* tetragonal ordered Hg0.5Cd0.5Te (space group I-42d), at a temperature of 300 K: r2SCAN+rVV10 lattice thermal conductivity along the a axis 0.65 W m-1 K-1, lattice contribution to the b-axis thermal conductivity 0.65 W m-1 K-1, κL,c 0.69 W m-1 K-1
* amorphous Hf29.3Te4O66.7: r2SCAN+rVV10 (remark: a learned potential made the glass; this method failed its lab check; its conductivities tend to be low) harmonic Allen-Feldman heat conductivity at 300 K 0.779 W m-1 K-1, thermal diffusivity at 300 K 0.320 mm²/s
* monoclinic Li5NbO5 (space group C2/m): HSE06 computed Eg (direct) 4.878 eV
* amorphous Sn22.7Ga12.8O64.5: r2SCAN+rVV10 (remark: a learned potential made the glass) high-frequency dielectric constant 4.08, zero-frequency dielectric constant 14.2
* GaAl2P2As (space group P3m1): HSE06 computed VBM–CBM gap 2.00 eV
* perovskite RbUO3, at a temperature of 600 K: r2SCAN+U phononic part of the thermal conductivity 4.2 W m-1 K-1, lattice thermal conductivity κ_pure of isotopically pure material 4.2 W m-1 K-1, lattice thermal conductivity at a grain size of 100 nm 3.7 W m-1 K-1, lattice thermal diffusivity 1.7 mm²/s, isochoric heat capacity per unit volume 2.44 MJ/(m³ K), heat-capacity-weighted mean anharmonic linewidth relative to frequency (%) 4.9
* Y2Sc4WN8 (space group Cm): r2SCAN crystallographic density Dx 5.63 g/cm^3, atomisation energy per atom 6.42 eV atom⁻¹
* CdS (space group R3m), neutral O interstitial, 40-atom cell: DD-r2SCANH computed max. energy gap near EF 2.142 eV, computed E_LUMO − E_HOMO 2.142 eV [measured: undoped CdS (phase not stated): band gap = 2.4 eV (bulk crystal)]
* cubic CaV2Al20 (space group Fd-3m): r2SCAN Ca 3d projected DOS at the Fermi level (states/eV per Ca atom) 0.20, V 3d projected DOS at the Fermi level (states/eV per V atom) 0.69, Al 3p projected DOS at the Fermi level (states/eV per Al atom) 0.16
* ZrTaCo2 (space group P21/m): r2SCAN Co-site μ_spin magnitude (incl. SOC) 0.85 Bohr magnetons
* GeSb2Te4 (space group R3m): r2SCAN+rVV10 Ge root mean square displacement (1D RMSD) at 0 K 0.050 Å, Sb root mean square displacement (1D RMSD) at 0 K 0.044 Å, Te root mean square displacement (1D RMSD) at 0 K 0.042 Å
* orthorhombic IrAsSe (space group Pca21): r2SCAN Se 4p PDOS per atom integrated over occupied states 4.3, VBM-referenced center of mass of the occupied Se 4p partial DOS -3.82 eV
* BiCuO2 (space group P21/m), C on O's site, site 2e at 0.8 0.25 0.92, in the growth that favours it most: r2SCAN+rVV10 with HSE06 band edges defect formation energy of the -2 charge state for EF at the valence band edge 9.02 eV
* trigonal CaZn7O8 (space group P3m1): r2SCAN energy spacing of the two uppermost valence bands 0.00 eV
* tetragonal BaCu3In (space group I4mm): PET-OMat-S (machine-learned potential) mean atomic volume 22.0 Å^3/atom
* antiperovskite Sc3InN (space group Pm-3m): r2SCAN mean interband ε″ (800–2500 nm) 5.4
* monoclinic CsLa(NH2)4 (space group Cc): r2SCAN dNN(N–H) 1.02 Å, dNN(La–N) 2.49 Å, dNN(Cs–N) 3.29 Å
* monoclinic Ni2AlSi (space group P21): r2SCAN imaginary part of the dielectric constant due to interband transitions at 3 eV 14, imaginary part of the dielectric constant due to interband transitions at 5 eV 11
* orthorhombic NiHfTe (space group Cmcm): r2SCAN+rVV10 interlayer distance in the bulk crystal 9.53 Å, d_min (interlayer, atom to atom) 4.12 Å
* RuO(PO4) (space group C2/c), at 600 K: r2SCAN grain-interior phonon thermal conductivity parallel to a at 100 nm grain size 4.8 W m-1 K-1, lattice thermal conductivity along the b axis within a single 100 nm grain 1.9 W m-1 K-1, lattice thermal conductivity along the c axis within a single 100 nm grain 6.2 W m-1 K-1
* monoclinic FeCo4Ga (space group C2/m): r2SCAN shear modulus μ 86.2 GPa, Young's modulus 223 GPa, negative ratio of transverse to axial strain 0.29, crystallographic density Dx 8.71 g/cm^3, bulk modulus B 180 GPa, universal elastic anisotropy index 2.5
* Sn4As3Se (space group C2/m): r2SCAN+rVV10 mean interband ε″ (800–2500 nm) 18
* monoclinic TaPd4Cu (space group C2/m): r2SCAN ratio of absorption cross-section to particle volume for a small sphere suspended in water at wavelengths of 400 to 700 nm 10 μm²/μm³, ratio of absorption cross-section to particle volume for a small sphere suspended in water at wavelengths of 700 to 1350 nm 3.9 μm²/μm³
* trigonal SrMgPt2Ge2 (space group P-3m1): HSE06 computed VBM–CBM gap 0.00 eV